intermetallic Fe2Ga3 in P-3m1, #164, (11-20) face
functional: RPBE
ΔE_ads of undissociated N2 at the RPBE level: -0.33 eV